First-principles data

Crystal; Space group; Case; Theory; Remark; Density of states N(E) averaged over approximately EF ± 0.4 eV [states/eV per atom]
tetragonal Rh₃NiZn₄; P4/mmm, No. 123; iridium substitutional on rhodium (8-fold site), 1 in 12; r2SCAN+SOC; doubtful; 0.557